Computed values

HfNb₂Te₂ (space group I4/mmm) by r²SCAN+rVV10 => energy above hull 131 meV/atom, cohesive energy 5.50 eV/atom, states at Fermi level 0.60 per eV per atom, unenhanced Sommerfeld coefficient 7.05 mJ/(mol K²), density 8.96 g/cm³, formation energy with spin-orbit coupling -0.454 eV/atom
Ac₄CoBr₅ (space group Immm) by r²SCAN+rVV10 => energy above hull 54 meV/atom, cohesive energy 4.33 eV/atom, states at Fermi level 0.27 per eV per atom, unenhanced Sommerfeld coefficient 6.4 mJ/(mol K²), density 6.58 g/cm³, formation energy with spin-orbit coupling -1.543 eV/atom
Y2Rh4Sn3 (space group Cmce) by r²SCAN => energy above hull 40 meV/atom, cohesive energy 5.21 eV/atom, states at Fermi level 0.57 per eV per atom, unenhanced Sommerfeld coefficient 11.97 mJ/(mol K²), density 8.96 g/cm³, formation energy with spin-orbit coupling -0.785 eV/atom
DyRh2B2C (space group I4/mmm) by r²SCAN => energy above hull 0.0 meV/atom, states at Fermi level 0.33 per eV per atom, unenhanced Sommerfeld coefficient 4.68 mJ/(mol K²), density 9.12 g/cm³
Pd₈In₂Ge (space group Immm) by r²SCAN => energy above hull 58 meV/atom, cohesive energy 4.23 eV/atom, states at Fermi level 0.35 per eV per atom, unenhanced Sommerfeld coefficient 8.9 mJ/(mol K²), density 10.76 g/cm³
ScIn2 (space group Cmmm) by r²SCAN => energy above hull 0.0 meV/atom, cohesive energy 3.41 eV/atom, states at Fermi level 0.45 per eV per atom, unenhanced Sommerfeld coefficient 3.18 mJ/(mol K²), density 6.73 g/cm³
Y₈AsP₃Se₄ (space group R3̄m) by r²SCAN => energy above hull 1 meV/atom, cohesive energy 5.54 eV/atom, states at Fermi level 0.36 per eV per atom, unenhanced Sommerfeld coefficient 13.4 mJ/(mol K²), density 5.23 g/cm³
Sr₄Ni₃C₅ (space group C2/m) by r²SCAN => energy above hull 0.0 meV/atom, cohesive energy 5.12 eV/atom, states at Fermi level 0.21 per eV per atom, unenhanced Sommerfeld coefficient 5.9 mJ/(mol K²), density 4.59 g/cm³
SrScMg₂In₄ (space group R3̄m) by r²SCAN => energy above hull 102 meV/atom, cohesive energy 2.71 eV/atom, states at Fermi level 0.42 per eV per atom, unenhanced Sommerfeld coefficient 8.00 mJ/(mol K²), density 4.99 g/cm³
LuPd₅As (space group P4/mmm) by r²SCAN => energy above hull 0.0 meV/atom, cohesive energy 4.71 eV/atom, states at Fermi level 0.24 per eV per atom, unenhanced Sommerfeld coefficient 3.92 mJ/(mol K²), density 11.21 g/cm³
La₃Rh₂Cu₂Si₄ (space group Immm) by r²SCAN => energy above hull 0.0 meV/atom, cohesive energy 5.35 eV/atom, states at Fermi level 0.54 per eV per atom, unenhanced Sommerfeld coefficient 14.0 mJ/(mol K²), density 6.70 g/cm³
LiThBr₄ (space group P2/m) by r²SCAN+rVV10 => energy above hull 67 meV/atom, cohesive energy 4.07 eV/atom, states at Fermi level 0.12 per eV per atom, unenhanced Sommerfeld coefficient 1.68 mJ/(mol K²), density 5.18 g/cm³, formation energy with spin-orbit coupling -1.747 eV/atom
Mg₈Pt₆Sb (space group R3̄) by r²SCAN => energy above hull 109 meV/atom, cohesive energy 4.08 eV/atom, states at Fermi level 0.41 per eV per atom, unenhanced Sommerfeld coefficient 14.7 mJ/(mol K²), density 8.83 g/cm³, formation energy with spin-orbit coupling -0.686 eV/atom
Sc₆CoTe₂ (space group P6̄2m) by r²SCAN => energy above hull 0.0 meV/atom, cohesive energy 4.41 eV/atom, states at Fermi level 0.68 per eV per atom, unenhanced Sommerfeld coefficient 14.49 mJ/(mol K²), density 4.96 g/cm³, formation energy with spin-orbit coupling -0.688 eV/atom
Ca3Ru4Sn4 (space group I-43m) by r²SCAN => energy above hull 73 meV/atom, cohesive energy 4.41 eV/atom, states at Fermi level 0.66 per eV per atom, unenhanced Sommerfeld coefficient 17.2 mJ/(mol K²), density 6.51 g/cm³, formation energy with spin-orbit coupling -0.362 eV/atom
MgZr₂ (space group Cmcm) by r²SCAN => energy above hull 41 meV/atom, cohesive energy 4.34 eV/atom, states at Fermi level 0.69 per eV per atom, unenhanced Sommerfeld coefficient 4.89 mJ/(mol K²), density 4.96 g/cm³
Pr3Ni (space group Pnma) by r²SCAN => energy above hull 0.0 meV/atom, states at Fermi level 0.93 per eV per atom, unenhanced Sommerfeld coefficient 8.76 mJ/(mol K²), density 6.75 g/cm³, net moment without 4f moments 0.20 μB per formula unit
Zr₂In₉ (space group P3̄m1) by r²SCAN => energy above hull 24 meV/atom, cohesive energy 3.23 eV/atom, states at Fermi level 0.48 per eV per atom, unenhanced Sommerfeld coefficient 12.3 mJ/(mol K²), density 7.62 g/cm³
Ca6Zn2In (space group Immm) by r²SCAN => energy above hull 18 meV/atom, cohesive energy 2.25 eV/atom, states at Fermi level 0.60 per eV per atom, unenhanced Sommerfeld coefficient 12.78 mJ/(mol K²), density 2.85 g/cm³
Fe₂RhSi (space group P4mm) by r²SCAN => energy above hull 92 meV/atom, cohesive energy 5.23 eV/atom, states at Fermi level 0.31 per eV per atom, unenhanced Sommerfeld coefficient 2.92 mJ/(mol K²), density 8.41 g/cm³
Cu₂Cl₃ (space group Cc) by r²SCAN => energy above hull 27 meV/atom, cohesive energy 3.02 eV/atom, states at Fermi level 0.71 per eV per atom, unenhanced Sommerfeld coefficient 8.40 mJ/(mol K²), density 3.51 g/cm³
La₄CoPd₃ (space group Pmm2) by r²SCAN => energy above hull 54 meV/atom, cohesive energy 4.69 eV/atom, states at Fermi level 0.68 per eV per atom, unenhanced Sommerfeld coefficient 12.88 mJ/(mol K²), density 7.78 g/cm³
Y₆MoSb₂ (space group P6̄2m) by r²SCAN+rVV10 => energy above hull 41 meV/atom, cohesive energy 4.80 eV/atom, states at Fermi level 0.52 per eV per atom, unenhanced Sommerfeld coefficient 11.07 mJ/(mol K²), density 5.80 g/cm³, formation energy with spin-orbit coupling -0.620 eV/atom
YbHg₂ (space group P6/mmm) by r²SCAN => energy above hull 0.0 meV/atom, cohesive energy 1.50 eV/atom, states at Fermi level 0.73 per eV per atom, unenhanced Sommerfeld coefficient 5.16 mJ/(mol K²), density 13.08 g/cm³, formation energy with spin-orbit coupling -0.591 eV/atom